Calculated properties

With GW (G₀W₀@r²SCAN), we obtain for Ca6VO8 [I4/mmm, tetragonal] a separation of the spin-resolved valence band edges Ev↑ and Ev↓ of 2.67 eV, a quasiparticle residue at the top of the valence band of 0.71 and a Z_CBM of 0.70.